Simulation summary

Crystal; Space group; System; Method; Average lattice thermal conductivity at 300 K (BTE, r2SCAN) with the atomic mass of one element changed [W/m-K]; Maximum directional κL at 300 K from the r2SCAN phonon Boltzmann transport equation with one element's mass modified [W/m-K]; r2SCAN BTE phonon thermal conductivity κph in the direction of poorest heat conduction at 300 K, with one element assigned a different mass [W/m-K]; Ratio of κph along the most conductive direction to that along the least conductive at 300 K with one element assigned a different mass (Boltzmann transport, r²SCAN meta-GGA); Mean phonon thermal conductivity of the isotopically pure crystal at 300 K from the Boltzmann transport equation in r2SCAN, with the mass of one element altered [W/m-K]; r²SCAN BTE mode-averaged phonon linewidth normalized by frequency at 300 K with mass substitution on one element [%]
chalcopyrite BeSiAs2; I-42d; temperature: 300, mass of: Be, mass: 65.4; Boltzmann equation in r²SCAN, with Be's mass set to 65.4; 44.44; 45.13; 43.05; 1.05; 44.60; 0.32